DFT results

compound & space group & system & functional & remark & result \\
\hline
monoclinic Bi$_{2}$MoO$_{6}$ & C2/m, no. 12 & (110) surface & band alignment in G0W0 (on r2SCAN's bands) & about 1.1 eV more on a face of like energy; the crystal distorts in a learned potential & surface quasiparticle ionisation energy (IE) from G_0W_0 6.75 eV; G0W0 electron affinity of the most stable surface 4.09 eV \\
trigonal InGeO$_{3}$ & P$\bar{3}$1m, no. 162 & (0001) surface & band alignment in G0W0 (on r2SCAN's bands) & about 0.5 eV more on a face of like energy & surface quasiparticle ionisation energy (IE) from G_0W_0 7.71 eV; depth of the G0W0 quasiparticle conduction band edge below the vacuum level 4.10 eV; depth of the G₀W₀ valence band maximum below the water oxidation level at pH 7 2.45 eV \\